| compound | space group | case | method | remark | result |
|---|---|---|---|---|---|
| Li3PuTi2S6 | C2/m | - | r2SCAN | - | centre of gravity of the occupied S 3p states with respect to the Fermi energy -3.76 eV |
| C16H18Br2Sn | P21 | - | r2SCAN+rVV10 | - | computed Eg (direct) 4.10 eV; computed band gap with SOC 4.07 eV |
| Tl2BaTcI8 | P-1 | - | r2SCAN+rVV10 | - | average QTAIM charge of Tl 0.60 e; average QTAIM charge of Ba 1.53 e; average QTAIM charge of Tc 1.01 e; average QTAIM charge of I -0.47 e |
| In2SiTe | I-42d | - | r2SCAN and r2SCAN+rVV10 | signs depend on the cell's orientation | electronic contribution to the Pockels coefficient r63 5.49 pm/V; electronic contribution to the Pockels coefficient r41 5.53 pm/V |
| La4GaGe3 | Pmm2 | - | r2SCAN | - | lanthanum 5d density of states at the Fermi energy per eV per lanthanum atom 0.60; lanthanum 4f density of states at the Fermi energy per eV per lanthanum atom 0.066; gallium 4s density of states at the Fermi energy per eV per gallium atom 0.014; gallium 4p density of states at the Fermi energy per eV per gallium atom 0.17; germanium 4s density of states at the Fermi energy per eV per germanium atom 0.025; germanium 4p density of states at the Fermi energy per eV per germanium atom 0.18 |
| copper zinc silicon sulfide | Pmn21 | +1.5% biaxial strain in the (001) plane | r2SCAN | - | E(ε) − E(0) 4.237 meV/atom; mean in-plane stress (negative in compression) 2.475 GPa |
| YAgSnS3 | C2/m | - | r2SCAN | - | conduction-band effective mass 0.30 m0 |
| VSe4At | C2/c | - | r2SCAN+rVV10 | - | density of states at the Fermi level with spin-orbit coupling 0.12 per eV per atom |